First-principles data

1. (110)-oriented ordered InTe0.5S0.5 surface (Pmn2_1), 15.6 Å thick: r²SCAN surface energy σ 0.29 J/m²
2. LiBaH3 (Pm-3m), (210) surface: r²SCAN surface energy σ 0.70 J/m²
3. SrGeOSe2 (P212121), (100) surface, 7.0 Å film: SevenNet-l3i5+D3(BJ) (machine-learned potential) surface energy σ 0.54 J/m²
4. (116)-oriented chalcopyrite BeGeAs2 surface: r2SCAN+rVV10 surface energy σ 1.15 J/m²